Computed values

HISS predicts that MgCa₄Te₅ (Immm) ((001) biaxial strain, ε∥ = +2%, ε⊥ = 0) has a calculated smallest direct gap of 2.887 eV.

hybrid DFT (HSE06) gives AgGeBO₄ (I4̄) a calculated least direct gap of 4.15 eV and a calculated band gap with spin-orbit coupling of 3.55 eV.

MS-PBEl predicts that Sn₃In (I4/mmm) has a density of states within about 0.4 eV of the Fermi level of 0.514 states/eV per atom.

r²SCAN with spin–orbit coupling predicts that CrBa₂H₆ (Fm3̄m) has a spin magnetisation of 0.27 T.

DFT (PBEsol) gives SnAg₂Ca (Fm3̄m) (remark: without LO-TO splitting) a highest zone-center phonon of 200 cm-1.

DFT (r2SCAN) gives the (001) surface of Zn₂Pd₈As (Immm) (6.6-Å-thick slab) a work function of 4.95 eV.

DFT (PBEsol) predicts that In_Zn (next to 5 Ir, 1 Sr and 4 Zn) in Zn₇Ir₅Sr (C2) (1 in every 14 substituted) has a density of states within about 0.4 eV of the Fermi level of 0.576 states/eV per atom.

hybrid DFT (HSE06) gives Ba₃Te₂O₉ (P6₃/mmc) a calculated band gap of 4.49 eV.